Q: What does r2SCAN+rVV10 give for Al₀.₃₈La₀.₃₂Hf₀.₃O₁.₆₅ glass (remark: a learned potential made the glass; this method failed its lab check; its conductivities tend to be low)?
A: The Allen–Feldman κ at 600 K is 0.906 W m-1 K-1.

Q: What does r2SCAN+rVV10 give for Hf₀.₃₅Ti₀.₃₄Sc₀.₃₁O₁.₈₄₅ glass (remark: a learned potential made the glass; this method failed its lab check; its conductivities tend to be low)?
A: The Allen–Feldman κ at 100 K is 0.439 W m-1 K-1, the Allen–Feldman κ at 150 K is 0.648 W m-1 K-1, the Allen–Feldman κ at 200 K is 0.805 W m-1 K-1, the Allen–Feldman κ at 250 K is 0.918 W m-1 K-1, the Allen–Feldman κ at 400 K is 1.10 W m-1 K-1 and the Allen–Feldman κ at 500 K is 1.16 W m-1 K-1.

Task: estimate the r2SCAN+rVV10 result for Ge₃₃S₃₀Se₂₉Si₈ glass (remark: a learned potential made the glass; this method failed its lab check; its conductivities tend to be low).
Answer: Allen–Feldman κ at 100 K 0.166 W m-1 K-1, Allen–Feldman κ at 150 K 0.181 W m-1 K-1, Allen–Feldman κ at 200 K 0.187 W m-1 K-1, Allen–Feldman κ at 250 K 0.191 W m-1 K-1, Allen–Feldman κ at 400 K 0.196 W m-1 K-1 and Allen–Feldman κ at 500 K 0.197 W m-1 K-1

Task: estimate the r2SCAN+rVV10 result for Ta₀.₅Ti₀.₃₅Pb₀.₁₅O₂.₁ glass (remark: a learned potential made the glass; this method failed its lab check; its conductivities tend to be low).
Answer: Allen–Feldman κ at 600 K 0.814 W m-1 K-1

Q: What does r2SCAN+rVV10 give for Al₀.₅₈B₀.₂₃Si₀.₁₉O₁.₅₉₅ glass (remark: a learned potential made the glass; this method failed its lab check; its conductivities tend to be low)?
A: The Allen–Feldman κ at 100 K is 0.451 W m-1 K-1, the Allen–Feldman κ at 150 K is 0.667 W m-1 K-1, the Allen–Feldman κ at 200 K is 0.827 W m-1 K-1, the Allen–Feldman κ at 250 K is 0.944 W m-1 K-1, the Allen–Feldman κ at 400 K is 1.15 W m-1 K-1 and the Allen–Feldman κ at 500 K is 1.21 W m-1 K-1.

Q: What does r2SCAN+rVV10 give for As₄₄In₁₈S₃₈ glass (remark: a learned potential made the glass; this method failed its lab check; its conductivities tend to be low)?
A: The Allen–Feldman κ at 100 K is 0.180 W m-1 K-1, the Allen–Feldman κ at 150 K is 0.200 W m-1 K-1, the Allen–Feldman κ at 200 K is 0.209 W m-1 K-1, the Allen–Feldman κ at 250 K is 0.214 W m-1 K-1, the Allen–Feldman κ at 400 K is 0.220 W m-1 K-1 and the Allen–Feldman κ at 500 K is 0.222 W m-1 K-1.

Q: What does r2SCAN+rVV10 give for an amorphous solid of 100.0% C by atoms, at 2.8 g/cm³ (remark: a learned potential made the glass; this method failed its lab check; its conductivities tend to be low)?
A: The Allen–Feldman κ at 600 K is 3.13 W m-1 K-1.

Task: estimate the r2SCAN+rVV10 result for C₀.₅₉H₀.₃₂Si₀.₀₉ glass (2.151 g/cm3) (remark: a learned potential made the glass; this method failed its lab check; its conductivities tend to be low).
Answer: Allen–Feldman κ at 600 K 1.40 W m-1 K-1

Q: What does r2SCAN+rVV10 give for amorphous Si oxynitride with 29% N (remark: a learned potential made the glass; the cells have voids; this method failed its lab check; its conductivities tend to be low)?
A: The Allen–Feldman κ at 100 K is 0.424 W m-1 K-1, the Allen–Feldman κ at 150 K is 0.626 W m-1 K-1, the Allen–Feldman κ at 200 K is 0.773 W m-1 K-1, the Allen–Feldman κ at 250 K is 0.881 W m-1 K-1, the Allen–Feldman κ at 400 K is 1.08 W m-1 K-1 and the Allen–Feldman κ at 500 K is 1.15 W m-1 K-1.

Q: What does r2SCAN+rVV10 give for Zr₀.₇₂Zn₀.₂₈O₁.₇₂ glass (remark: a learned potential made the glass; this method failed its lab check; its conductivities tend to be low)?
A: The Allen–Feldman κ at 100 K is 0.494 W m-1 K-1, the Allen–Feldman κ at 150 K is 0.696 W m-1 K-1, the Allen–Feldman κ at 200 K is 0.837 W m-1 K-1, the Allen–Feldman κ at 250 K is 0.935 W m-1 K-1, the Allen–Feldman κ at 400 K is 1.09 W m-1 K-1 and the Allen–Feldman κ at 500 K is 1.13 W m-1 K-1.

Task: estimate the r2SCAN+rVV10 result for amorphous As10Se60S30 (remark: a learned potential made the glass; this method failed its lab check; its conductivities tend to be low).
Answer: Allen–Feldman κ at 100 K 0.121 W m-1 K-1, Allen–Feldman κ at 150 K 0.126 W m-1 K-1, Allen–Feldman κ at 200 K 0.128 W m-1 K-1, Allen–Feldman κ at 250 K 0.129 W m-1 K-1, Allen–Feldman κ at 400 K 0.130 W m-1 K-1 and Allen–Feldman κ at 500 K 0.130 W m-1 K-1

Q: What does r2SCAN+rVV10 give for Al₀.₅Nb₀.₃₅Ti₀.₁₅O₁.₉₂₅ glass (remark: a learned potential made the glass; this method failed its lab check; its conductivities tend to be low)?
A: The Allen–Feldman κ at 100 K is 0.466 W m-1 K-1, the Allen–Feldman κ at 150 K is 0.685 W m-1 K-1, the Allen–Feldman κ at 200 K is 0.847 W m-1 K-1, the Allen–Feldman κ at 250 K is 0.965 W m-1 K-1, the Allen–Feldman κ at 400 K is 1.16 W m-1 K-1 and the Allen–Feldman κ at 500 K is 1.23 W m-1 K-1.

Task: estimate the r2SCAN+rVV10 result for In₀.₄₈Ga₀.₃₂Sn₀.₂O₁.₆ glass (remark: a learned potential made the glass; this method failed its lab check; its conductivities tend to be low).
Answer: Allen–Feldman κ at 100 K 0.442 W m-1 K-1, Allen–Feldman κ at 150 K 0.583 W m-1 K-1, Allen–Feldman κ at 200 K 0.680 W m-1 K-1, Allen–Feldman κ at 250 K 0.748 W m-1 K-1, Allen–Feldman κ at 400 K 0.852 W m-1 K-1 and Allen–Feldman κ at 500 K 0.884 W m-1 K-1

Q: What does r2SCAN+rVV10 give for Hf₀.₇₆La₀.₁₄Al₀.₁O₁.₈₈ glass (remark: a learned potential made the glass; this method failed its lab check; its conductivities tend to be low)?
A: The Allen–Feldman κ at 100 K is 0.400 W m-1 K-1, the Allen–Feldman κ at 150 K is 0.550 W m-1 K-1, the Allen–Feldman κ at 200 K is 0.664 W m-1 K-1, the Allen–Feldman κ at 250 K is 0.747 W m-1 K-1, the Allen–Feldman κ at 400 K is 0.881 W m-1 K-1 and the Allen–Feldman κ at 500 K is 0.923 W m-1 K-1.

Q: What does r2SCAN+rVV10 give for Si₀.₈₉Ca₀.₁₁OxNy glass (N/(N+O) = 0.52) (remark: a learned potential made the glass; this method failed its lab check; its conductivities tend to be low)?
A: The Allen–Feldman κ at 100 K is 0.445 W m-1 K-1, the Allen–Feldman κ at 150 K is 0.681 W m-1 K-1, the Allen–Feldman κ at 200 K is 0.856 W m-1 K-1, the Allen–Feldman κ at 250 K is 0.986 W m-1 K-1, the Allen–Feldman κ at 400 K is 1.22 W m-1 K-1 and the Allen–Feldman κ at 500 K is 1.30 W m-1 K-1.

Task: estimate the r2SCAN+rVV10 result for Zr₀.₈₃Si₀.₁₇O₂ glass (remark: a learned potential made the glass; this method failed its lab check; its conductivities tend to be low).
Answer: Allen–Feldman κ at 100 K 0.477 W m-1 K-1, Allen–Feldman κ at 150 K 0.674 W m-1 K-1, Allen–Feldman κ at 200 K 0.812 W m-1 K-1, Allen–Feldman κ at 250 K 0.909 W m-1 K-1, Allen–Feldman κ at 400 K 1.06 W m-1 K-1 and Allen–Feldman κ at 500 K 1.11 W m-1 K-1

Task: estimate the r2SCAN+rVV10 result for Ge₀.₂₅Si₀.₂₅Te₀.₅ glass (remark: a learned potential made the glass; this method failed its lab check; its conductivities tend to be low).
Answer: Allen–Feldman κ at 600 K 0.150 W m-1 K-1

Q: What does r2SCAN+rVV10 give for amorphous Al73Nb27 oxide (remark: a learned potential made the glass; this method failed its lab check; its conductivities tend to be low)?
A: The Allen–Feldman κ at 100 K is 0.465 W m-1 K-1, the Allen–Feldman κ at 150 K is 0.710 W m-1 K-1, the Allen–Feldman κ at 200 K is 0.898 W m-1 K-1, the Allen–Feldman κ at 250 K is 1.04 W m-1 K-1, the Allen–Feldman κ at 400 K is 1.27 W m-1 K-1 and the Allen–Feldman κ at 500 K is 1.35 W m-1 K-1.

Task: estimate the r2SCAN+rVV10 result for Zr₀.₆₁Si₀.₂₉Y₀.₁O₁.₉₅ glass (remark: a learned potential made the glass; this method failed its lab check; its conductivities tend to be low).
Answer: Allen–Feldman κ at 600 K 0.998 W m-1 K-1

Q: What does r2SCAN+rVV10 give for Ge₀.₅Te₀.₅ glass (remark: a learned potential made the glass; this method failed its lab check; its conductivities tend to be low)?
A: The Allen–Feldman κ at 100 K is 0.161 W m-1 K-1, the Allen–Feldman κ at 150 K is 0.169 W m-1 K-1, the Allen–Feldman κ at 200 K is 0.172 W m-1 K-1, the Allen–Feldman κ at 250 K is 0.173 W m-1 K-1, the Allen–Feldman κ at 400 K is 0.175 W m-1 K-1 and the Allen–Feldman κ at 500 K is 0.176 W m-1 K-1.

Q: What does r2SCAN+rVV10 give for Ta₀.₇₄Mg₀.₁₉Al₀.₀₇O₂.₁₄₅ glass (remark: a learned potential made the glass; this method failed its lab check; its conductivities tend to be low)?
A: The Allen–Feldman κ at 100 K is 0.366 W m-1 K-1, the Allen–Feldman κ at 150 K is 0.501 W m-1 K-1, the Allen–Feldman κ at 200 K is 0.601 W m-1 K-1, the Allen–Feldman κ at 250 K is 0.674 W m-1 K-1, the Allen–Feldman κ at 400 K is 0.798 W m-1 K-1 and the Allen–Feldman κ at 500 K is 0.839 W m-1 K-1.

Q: What does r2SCAN+rVV10 give for Ta₀.₆₉Si₀.₃₁O₂.₃₄₅ glass (remark: a learned potential made the glass; this method failed its lab check; its conductivities tend to be low)?
A: The Allen–Feldman κ at 600 K is 0.776 W m-1 K-1.

Q: What does r2SCAN+rVV10 give for In₀.₈₅Ge₀.₁₅O₁.₅₇₅ glass (remark: a learned potential made the glass; this method failed its lab check; its conductivities tend to be low)?
A: The Allen–Feldman κ at 600 K is 0.830 W m-1 K-1.